| Formula | Space group | System | Method | Formation energy with Fermi level in mid gap [eV] |
|---|---|---|---|---|
| hexagonal GaTe | P6_3/mmc, No. 194 | Sb_Te, at the allowed chemical potentials that minimize its formation energy | r2SCAN+rVV10 with HSE06 band edges | 0.34 |